DFT results

## C19H14N2O4 (No. 2)
HSE06 results
calculated minimum vertical gap between the valence and conduction bands: 2.23 eV
bandgap calculated with spin–orbit coupling (SOC): 2.16 eV

## vacancy-ordered double perovskite HfCs2Br6
HSE06 results
calculated minimum vertical gap between the valence and conduction bands: 4.39 eV
bandgap calculated with spin–orbit coupling (SOC): 4.22 eV
calculated spin-orbit-corrected direct band-gap energy: 4.22 eV

## RaZnO2 (P3121)
HSE06 results
calculated minimum vertical gap between the valence and conduction bands: 3.42 eV
bandgap calculated with spin–orbit coupling (SOC): 3.36 eV
calculated spin-orbit-corrected direct band-gap energy: 3.39 eV

## NaAgC2O6 (No. 148)
HSE06 results
calculated minimum vertical gap between the valence and conduction bands: 1.34 eV